Simulation summary

[r2SCAN] cobaltite (CoAsS): max. EO coefficient rij = 1.09 pm/V, max. electro-optic FOM (n³r) = 87.4 pm/V, highest n³r normalized by the relative permittivity in the field direction = 3.80 pm/V
[r2SCAN+rVV10] Hg3ZrSe2Cl6 in P-3m1: Zr–Cl nearest-neighbor distance = 2.47 Å, Hg–Se nearest-neighbor distance = 2.52 Å
[r2SCAN] HfFeB4 in Cmmm: stiffness coefficient c44 = 200 GPa, stiffness coefficient c55 = 165 GPa, stiffness coefficient c66 = 226 GPa
[r2SCAN] Ba3Zn5 in P63/mmc: DOS at the Fermi level = 0.67 per eV per atom
[r2SCAN] V3MoRu2 in P4/mmm: average Bader charge of V = 0.97 e, average Bader charge of Mo = -0.58 e, average Bader charge of Ru = -1.16 e
[r2SCAN] BaPdAlSi2 in I-4m2: cell length a = 4.329 Å, cell parameter along the c axis = 10.74 Å
[DD-r2SCANH with spin-orbit coupling] ZnAl2SiN4 in I-42m: calculated band gap Eg = 5.40 eV
[HSE06] CsKMg2As2 in P4mm: calculated band gap Eg = 1.68 eV